According to MACE-MPA-0 (machine-learned potential), Pb2Sb2O4BrCl (Amm2) has an isotropic shear modulus μ (Hill approximation) of 20.26 GPa, a modulus of elasticity (Hill average) of 53.50 GPa, a Γ-point frequency of the computational cell's topmost phonon branch of 542.6 cm^-1, a mixing enthalpy with respect to Cmcm PbSbO2Br and Cmcm PbSbO2Cl of 0.905 meV/atom, a ν (Hill average) of 0.320 and a polycrystalline longitudinal sound velocity of 3.359 km s⁻¹.

According to PET-OMAD-S (machine-learned potential), Y2ZrP3 (I4/mmm) has an isotropic shear modulus μ (Hill approximation) of 61.08 GPa, a modulus of elasticity (Hill average) of 151.2 GPa, a single-crystal elastic constant C11 of 173.6 GPa, a single-crystal elastic constant C12 of 99.66 GPa, a single-crystal elastic constant C13 of 16.26 GPa and a single-crystal elastic constant C33 of 251.8 GPa.

At the DFT (PBEsol) level, KZnInCl6 (P312) shows an isotropic shear modulus μ (Hill approximation) of 8.35 GPa, a modulus of elasticity (Hill average) of 21.95 GPa, a single-crystal elastic constant C11 of 44.65 GPa, a single-crystal elastic constant C12 of 21.44 GPa and a single-crystal elastic constant C13 of 13.10 GPa.

At the SevenNet-0 (machine-learned potential) level, CsScTe2 (P63/mmc) shows an isotropic shear modulus μ (Hill approximation) of 9.79 GPa, a modulus of elasticity (Hill average) of 25.57 GPa, a single-crystal elastic constant C11 of 36.61 GPa, a single-crystal elastic constant C12 of 15.32 GPa, a single-crystal elastic constant C13 of 14.85 GPa and a single-crystal elastic constant C33 of 34.85 GPa.